## Hf3GaN2 [Immm]
HISS+SOC results
volume of the conventional unit cell (12 atoms): 170.5 Å³
volume per atom: 14.21 Å³

## BeZnSi2Sb3P [P1]
hybrid DFT (HSE06) results
volume of the conventional unit cell (8 atoms): 188.9 Å³
volume per atom: 23.62 Å³

## Cd8S3Se5 [No. 10]
PET-OMAD-S (machine-learned potential) results
unit cell volume: 342.1 Å³
number of formula units Z: 1

## BiO(CH4N2)(CH4PO3N2)(CH5PO3N2)2(OH)2 [No. 1]
HSE06+D3 results
unit-cell volume: 454.6 Å³
number of formula units Z: 1
volume per atom: 9.470 Å³